DFT results

## titanium vanadium oxide TiV2O4 (space group Fd-3m, #227)
r2SCAN+U results
unit cell volume: 618.8 Å³
number of atoms in the cell: 56

## TiCoNiAl (space group P4mm)
DFT (r2SCAN) results
unit cell volume (4 atoms): 49.50 Å³

## LiTbP4O12 (space group C2/c, #15)
DFT (r2SCAN) results
unit cell volume: 885.6 Å³
number of formula units Z: 4

## Ge3TeSe2 (space group P-3m1)
r2SCAN+rVV10 results
unit cell volume (Z = 2): 302.9 Å³
volume per atom: 25.24 Å³